Simulation summary

Crystal, Space group, Theory, Mean free-carrier plasma frequency ω_pl [eV]
PaTcGe, "P-62m, hexagonal", "r2SCAN, from the Fermi surface", 2.47
VMo3, "Fm-3m, cubic", "r2SCAN, from the Fermi surface", 7.44
Sr3Rh2, Cmmm, "r2SCAN, from the Fermi surface", 2.61
Pt2Si3, "P6_3/mmc, hexagonal", "r2SCAN, from the Fermi surface", 6.00
Pt2InTe3, P-3m1, "r2SCAN+rVV10, from the Fermi surface", 3.00
TlTi3S6, P-3m1, "r2SCAN, from the Fermi surface", 2.33